Crystal  Symmetry  Method  Result
GaAlIn2NSb3  Pmm2  r²SCAN  cell volume V 211.2 Å³; number of formula units Z 1
W2TaZrSi2  Fmm2  r2SCAN+SOC  unit cell volume 378.7 Å³; number of formula units Z 4
AlGaP2  P-4m2  GFN1-xTB (tight binding)  unit cell volume 175.5 Å³; number of formula units Z 2
Sn2SSe  I41/amd  HSE  cell volume 413.2 Å³; number of atoms in the cell 16
InGa3P3Sb  P3m1  PET-OMAD-S (machine-learned potential)  unit cell volume 187.1 Å³; number of formula units Z 1
IrLuLiSb  F-43m  GGA-PBE  volume of the unit cell 285.9 Å³; number of formula units Z 4
Be2SrBO4F  P31c  r²SCAN  volume of the conventional unit cell (Z = 2) 159.1 Å³; volume per atom 8.840 Å³
zinc aluminate  Pnma  GGA-PBE  conventional cell volume 271.3 Å³; number of atoms in the cell 28
Ti2Ta5Mo  I4/mmm  r²SCAN  unit cell volume 277.9 Å³; number of formula units Z 2
YFrS2  P63/mmc  GGA-PBEsol  unit cell volume (8 atoms) 228.9 Å³
Hg3ZnS2Te2  P3m1  WC  unit cell volume 226.2 Å³; number of formula units Z 1
HgNa8Te4  P4/mmm  r2SCAN+rVV10  cell volume (Z = 2) 785.7 Å³; volume per atom 30.22 Å³